Calculated properties

## OsO2F4 in P61
r2SCAN+rVV10+SOC results
cell volume: 542.7 Å³
number of atoms in the cell: 42
volume per atom: 12.92 Å³

## cadmium indium selenide in I4/m
PET-OMAD-S (machine-learned potential) results
unit cell volume: 392.7 Å³
number of atoms in the cell: 14

## NaPdSb in F-43m
r2SCAN results
volume of the unit cell: 264.0 Å³
number of atoms in the cell: 12

## FeCoSi in Pnma
r2SCAN results
volume of the unit cell: 137.0 Å³
number of formula units Z: 4